DFT results

Q: What does r2SCAN give for Pd4Cu7Au (#164)?
A: The bandgap calculated with spin–orbit coupling (SOC) is 0.00 eV.

Q: What does r2SCAN+rVV10 give for TlEu2S3 (P-3m1)?
A: The bandgap calculated with spin–orbit coupling (SOC) is 0.00 eV.